Calculated properties

Cs<sub>2</sub>Sn<sub>4</sub>Cl<sub>5</sub>Br<sub>5</sub> [Cm] by PBE -> unit cell volume 1150 Å³, number of formula units Z 2
In<sub>3</sub>PSb<sub>2</sub> [Imm2] by PBE -> unit cell volume (12 atoms) 399.1 Å³
Tl2NbS2 [P63/mmc] by vdW-DF-cx -> unit cell volume 229.5 Å³, number of formula units Z 2
CeRu2Si2 [I4/mmm] by MS2 -> unit cell volume (Z = 2) 167.7 Å³
MoNi<sub>4</sub>Cu<sub>2</sub>Tl [I-4m2] by r2SCAN -> unit cell volume 441.6 Å³, number of atoms in the cell 32, volume per atom 13.80 Å³
BaSrAlRuO6 [F-43m] by r2SCAN -> unit cell volume 475.2 Å³, number of atoms in the cell 40
ZrC [P6<sub>3</sub>/mmc] by PET-MAD-S 1.6 (machine-learned potential) -> unit cell volume 55.70 Å³, number of formula units Z 2
Sr<sub>23</sub>Ni<sub>24</sub>TiO<sub>72</sub> [P1] by r²SCAN+U -> unit cell volume 1452 Å³, number of atoms in the cell 120
ordered WS<sub>0.5</sub>Se<sub>1.5</sub> [Pmn2<sub>1</sub>] by rev-vdW-DF2 -> unit cell volume 239.9 Å³, number of atoms in the cell 12
wüstite (FeO) by r²SCAN+U, at 300 K with vibrations -> unit cell volume 84.16 Å³, number of formula units Z 4, volume per atom 10.52 Å³
ZrTaNb [P3m1] by r2SCAN -> unit cell volume (Z = 1) 58.56 Å³
simple cubic Sn by r2SCAN -> unit cell volume (1 atom) 28.60 Å³, volume per atom 28.60 Å³